Simulation summary

Formula & Symmetry & Functional & Remark & Result \\
\hline
HgSbAs & R3m & r2SCAN + spin-orbit coupling & The undoped crystal's own electrons and holes change the coefficient by 10 μV/K or more up to 10²¹ per cm³ at 300 K, up to 10²¹ at 600 K and up to 10²¹ at 900 K, and the second set's often at heavier doping and lower temperature too. Those values, of which some even have their sign reversed, hang on the overlap, and on giving electrons and holes the same relaxation time. r2SCAN can close a real gap. HSE06 gives these bands no gap & equilibrium electron-hole pair density of the undoped crystal at 300 K 6.6e+20 cm^-3; equilibrium electron-hole pair density of the undoped crystal at 600 K 6.9e+20 cm^-3; equilibrium electron-hole pair density of the undoped crystal at 900 K 7.3e+20 cm^-3 \\
TaMn$_{2}$Pt$_{3}$ & P4/mmm & r2SCAN & - & B$_{0}$ 201 GPa \\